{"formula": "Sc3NbAl8", "sg": "R3m", "xc": "DFT-r2SCAN", "modulus of rigidity (G) [GPa]": 92.3, "elastic modulus (E) [GPa]": 215, "Poisson coefficient": 0.17, "density [g/cm3]": 3.55, "bulk modulus B [GPa]": 108, "elastic anisotropy index Aᵁ": 0.02}
{"formula": "tetragonal AlLaGe", "sg": "No. 109", "xc": "DFT-r2SCAN", "modulus of rigidity (G) [GPa]": 52, "elastic modulus (E) [GPa]": 127}
{"formula": "Ba5In2Al3Sn", "sg": "P-6m2", "xc": "DFT-r2SCAN", "modulus of rigidity (G) [GPa]": 17.2, "elastic modulus (E) [GPa]": 43.5, "Poisson coefficient": 0.26, "density [g/cm3]": 4.97, "bulk modulus B [GPa]": 30.5, "elastic anisotropy index Aᵁ": 0.15}
{"formula": "hexagonal In₅Sr₅Si", "sg": "No. 187", "xc": "DFT-r2SCAN", "modulus of rigidity (G) [GPa]": 14.1, "elastic modulus (E) [GPa]": 37.3, "Poisson coefficient": 0.32, "density [g/cm3]": 4.92, "bulk modulus B [GPa]": 34.8, "elastic anisotropy index Aᵁ": 0.13}
{"formula": "BaSc4Zn5", "sg": "P4/mmm", "xc": "DFT-r2SCAN", "modulus of rigidity (G) [GPa]": 38.0, "elastic modulus (E) [GPa]": 95.1, "Poisson coefficient": 0.25, "density [g/cm3]": 5.19, "bulk modulus B [GPa]": 63.8, "elastic anisotropy index Aᵁ": 0.90}
{"formula": "rhombohedral Sc₂BiTe₂", "sg": "No. 166", "xc": "DFT-r2SCAN", "modulus of rigidity (G) [GPa]": 11, "elastic modulus (E) [GPa]": 27}
{"formula": "cubic In₄Pd₃Mg", "sg": "No. 229", "xc": "r2SCAN+rVV10", "modulus of rigidity (G) [GPa]": 24, "elastic modulus (E) [GPa]": 67}
{"formula": "triclinic Pr₁₀C₄Br₁₅", "sg": "No. 2", "xc": "r2SCAN+rVV10", "modulus of rigidity (G) [GPa]": 15.7, "elastic modulus (E) [GPa]": 39.9, "Poisson coefficient": 0.27, "density [g/cm3]": 5.15, "bulk modulus B [GPa]": 28.8, "elastic anisotropy index Aᵁ": 1.6}
{"formula": "orthorhombic Ga₂Ru", "sg": "No. 70", "xc": "DFT-r2SCAN", "modulus of rigidity (G) [GPa]": 100, "elastic modulus (E) [GPa]": 254, "Poisson coefficient": 0.26, "density [g/cm3]": 9.51, "bulk modulus B [GPa]": 177, "elastic anisotropy index Aᵁ": 0.23}
{"formula": "tetragonal Ga₃NbZr₄", "sg": "No. 140", "xc": "DFT-r2SCAN", "modulus of rigidity (G) [GPa]": 55.7, "elastic modulus (E) [GPa]": 145, "Poisson coefficient": 0.30, "density [g/cm3]": 7.17, "bulk modulus B [GPa]": 122, "elastic anisotropy index Aᵁ": 0.64}
{"formula": "ScCu4Hg", "sg": "F-43m", "xc": "DFT-r2SCAN", "modulus of rigidity (G) [GPa]": 60, "elastic modulus (E) [GPa]": 155}
{"formula": "Sc6PdTe2", "sg": "P-62m", "xc": "DFT-r2SCAN", "modulus of rigidity (G) [GPa]": 35.8, "elastic modulus (E) [GPa]": 93.1, "Poisson coefficient": 0.30, "density [g/cm3]": 5.24, "bulk modulus B [GPa]": 77.4, "elastic anisotropy index Aᵁ": 0.79}
{"formula": "CaAl2O4", "sg": "P63mc", "xc": "DFT-r2SCAN", "modulus of rigidity (G) [GPa]": 24, "elastic modulus (E) [GPa]": 62}
{"formula": "triclinic W₂ZnCuO₈", "sg": "No. 1", "xc": "r2SCAN+U", "modulus of rigidity (G) [GPa]": 54, "elastic modulus (E) [GPa]": 141}
{"formula": "C11H13CuN5O4", "sg": "P-1", "xc": "r2SCAN+rVV10", "modulus of rigidity (G) [GPa]": 8.9, "elastic modulus (E) [GPa]": 23.3, "Poisson coefficient": 0.30, "density [g/cm3]": 1.84, "bulk modulus B [GPa]": 18.2, "elastic anisotropy index Aᵁ": 4.8}
{"formula": "tetragonal Nb₂₁S₈", "sg": "No. 87", "xc": "DFT-r2SCAN", "modulus of rigidity (G) [GPa]": 82.5, "elastic modulus (E) [GPa]": 216, "Poisson coefficient": 0.31, "density [g/cm3]": 7.67, "bulk modulus B [GPa]": 192, "elastic anisotropy index Aᵁ": 0.08}
{"formula": "SrRu2B2", "sg": "I4/mmm", "xc": "DFT-r2SCAN", "modulus of rigidity (G) [GPa]": 47.2, "elastic modulus (E) [GPa]": 123, "Poisson coefficient": 0.30, "density [g/cm3]": 6.17, "bulk modulus B [GPa]": 93.4, "elastic anisotropy index Aᵁ": 4.0}
{"formula": "rhombohedral SrCaC₂O₆", "sg": "No. 148", "xc": "DFT-r2SCAN", "modulus of rigidity (G) [GPa]": 27, "elastic modulus (E) [GPa]": 72}
{"formula": "monoclinic Al₃Fe₃Mn₂", "sg": "No. 8", "xc": "DFT-r2SCAN", "modulus of rigidity (G) [GPa]": 66, "elastic modulus (E) [GPa]": 168}
{"formula": "monoclinic C₈H₆N₃NaO₂", "sg": "No. 15", "xc": "r2SCAN+rVV10", "modulus of rigidity (G) [GPa]": 7.5, "elastic modulus (E) [GPa]": 19.8, "Poisson coefficient": 0.31, "density [g/cm3]": 1.68, "bulk modulus B [GPa]": 16.9, "elastic anisotropy index Aᵁ": 3.5}
{"formula": "KC4N3", "sg": "P-1", "xc": "DFT-r2SCAN", "modulus of rigidity (G) [GPa]": 4.8, "elastic modulus (E) [GPa]": 12.6, "Poisson coefficient": 0.31, "density [g/cm3]": 1.50, "bulk modulus B [GPa]": 9.9, "elastic anisotropy index Aᵁ": 3.8}
{"formula": "monoclinic TlNa₃Cs₂O₄", "sg": "No. 14", "xc": "DFT-r2SCAN", "modulus of rigidity (G) [GPa]": 16.5, "elastic modulus (E) [GPa]": 43.5, "Poisson coefficient": 0.32, "density [g/cm3]": 5.23, "bulk modulus B [GPa]": 39.6, "elastic anisotropy index Aᵁ": 0.38}
{"formula": "rhombohedral SrSc₃B₄O₁₂", "sg": "No. 155", "xc": "DFT-r2SCAN", "modulus of rigidity (G) [GPa]": 47.7, "elastic modulus (E) [GPa]": 128, "Poisson coefficient": 0.35, "density [g/cm3]": 3.36, "bulk modulus B [GPa]": 131, "elastic anisotropy index Aᵁ": 1.9}
{"formula": "CaSc2O4", "sg": "Cmcm", "measured": "CaSc2O4 (Pnma): density 3.89 g/cm³", "xc": "DFT-r2SCAN", "modulus of rigidity (G) [GPa]": 89.9, "elastic modulus (E) [GPa]": 228, "Poisson coefficient": 0.27, "density [g/cm3]": 3.89, "bulk modulus B [GPa]": 161, "elastic anisotropy index Aᵁ": 0.42}